1. Rb₂CuBrCl₃ in Aea2, #41: r2SCAN+rVV10 magnetic moment 0.00 μB/formula unit
2. PtSbTe in P2₁3, #198: r2SCAN+rVV10 total spin moment per formula unit 0.00 μB
3. strontium azide in I4/mcm, #140: r²SCAN total magnetization 0.00 μB per formula unit
4. LaGa₄ in I4/mmm, #139: r²SCAN total magnetic moment 0.00 μB/formula unit
5. chromium(III) sulfide in C2/m, #12: r²SCAN magnetic moment per formula unit 0.00 μB
6. MnSbO₄ in Cmmm, #65: r2SCAN+U total spin moment per formula unit 0.00 μB
7. Gd(NO₃)(OH)₂ in P2₁, #4: optB86b-vdW (remark: in its own antiferromagnetic order) total magnetization per formula unit 0.00 Bohr magnetons
8. RbRu₂O₄F₃ in Cm, #8: r2SCAN+rVV10 total magnetic moment 0.00 μB per formula unit
9. barium monogermanide in P2₁2₁2₁, #19: PBE net magnetic moment 0.00 μB per formula unit
10. ZrTi3N4 in Pm-3m: r2SCAN+rVV10 magnetic moment 0.00 μB/formula unit
11. Sc₃MgO in Cm, #8: r²SCAN net magnetic moment 0.94 μB per formula unit
12. Ni₂TiIn in Fm-3m, #225: r²SCAN net magnetic moment 0.00 μB per formula unit